Computed values

When Cs2ThMo3O12 [Pnnm] is calculated with r²SCAN, the V$_{zz}$ at the Th nucleus is -17.1 ×10²¹ V/m², the EFG asymmetry parameter η at the Th site is 0.47, the absolute value of the nuclear quadrupole coupling constant of thorium is 1284 MHz and the highest nuclear quadrupole resonance frequency of thorium is 371 MHz. We ran r²SCAN on ordered ZnSn$_{0.5}$Ge$_{0.5}$N$_{2}$ [Pmn2$_{1}$, orthorhombic] and found that its V$_{zz}$ at the Zn nucleus is -1.73 ×10²¹ V/m², its EFG asymmetry parameter η at the Zn site is 0.66, its absolute value of the nuclear quadrupole coupling constant of zinc is 5.10 MHz, its highest nuclear quadrupole resonance frequency of zinc is 1.43 MHz, its V$_{zz}$ at the Sn nucleus is 4.17 ×10²¹ V/m² and its EFG asymmetry parameter η at the Sn site is 0.46. When Zr$_{2}$NiC [Cmcm, orthorhombic] is calculated with r²SCAN, the V$_{zz}$ at the Ni nucleus is -9.44 ×10²¹ V/m², the EFG asymmetry parameter η at the Ni site is 0.73, the absolute value of the nuclear quadrupole coupling constant of nickel is 37.0 MHz, the highest nuclear quadrupole resonance frequency of nickel is 20.1 MHz, the V$_{zz}$ at the C nucleus is -0.91 ×10²¹ V/m² and the EFG asymmetry parameter η at the C site is 0.03. We ran r²SCAN on ordered Ba$_{0.5}$Sr$_{0.5}$Ni$_{2}$Si [P$\bar{6}$m2, hexagonal] and found that its V$_{zz}$ at the Ba nucleus is -25.6 ×10²¹ V/m², its EFG asymmetry parameter η at the Ba site is 0.00, its absolute value of the nuclear quadrupole coupling constant of barium is 146 MHz, its highest nuclear quadrupole resonance frequency of barium is 73.1 MHz, its V$_{zz}$ at the Sr nucleus is -10.2 ×10²¹ V/m² and its EFG asymmetry parameter η at the Sr site is 0.00. When RbAcSnSe3 [P21/m] is calculated with r²SCAN+rVV10, the V$_{zz}$ at the Rb nucleus is -2.25 ×10²¹ V/m², the EFG asymmetry parameter η at the Rb site is 0.43, the absolute value of the nuclear quadrupole coupling constant of rubidium is 7.26 MHz, the highest nuclear quadrupole resonance frequency of rubidium is 3.74 MHz, the V$_{zz}$ at the Ac nucleus is 12.6 ×10²¹ V/m² and the EFG asymmetry parameter η at the Ac site is 0.82. We ran r²SCAN+rVV10 on Ba$_{6}$RhIr [C2/m, monoclinic] and found that its V$_{zz}$ at the Rh nucleus is 1.68 ×10²¹ V/m² and its EFG asymmetry parameter η at the Rh site is 0.49. We ran r²SCAN+rVV10 on Cd$_{2}$PtI$_{8}$ [C2/m, monoclinic] and found that its V$_{zz}$ at the Cd nucleus is 7.22 ×10²¹ V/m² and its EFG asymmetry parameter η at the Cd site is 0.33.